Cs2Ag2TiS4 (space group P42/mcm) by r2SCAN+rVV10 and r2SCAN => vibrational frequency with the highest IR intensity 409 cm⁻¹, intensity of the strongest IR band 828 km/mol, total intensity of the IR-active modes 1513 km/mol, highest polar LO phonon frequency 431 cm⁻¹
TiAl7 (space group Fm-3m), neutral Al vacancy (next to 12 Al), 32-atom cell by LDA => density of electronic states g(E) within roughly 0.4 eV on either side of the Fermi level 0.588 states/eV per atom
rhombohedral ZrNb3O6 (space group R-3, #148) by r2SCAN => vibrational contribution to the free energy at 50 K 67 meV atom⁻¹, vibrational contribution to the free energy at 100 K 66 meV atom⁻¹, vibrational contribution to the free energy at 200 K 59 meV atom⁻¹, vibrational contribution to the free energy at 298 K 44 meV atom⁻¹, vibrational contribution to the free energy at 600 K -36 meV atom⁻¹, vibrational contribution to the free energy at 1000 K -199 meV atom⁻¹
tetragonal MnTaMoO6 (space group P42nm, #102), temperature: 600 K by r2SCAN+U => phononic part of the thermal conductivity for heat flow along the crystallographic a axis 2.8 W/(m K), phonon thermal conductivity along b 2.8 W/(m K), lattice thermal conductivity κ_l in the c direction 2.1 W/(m K)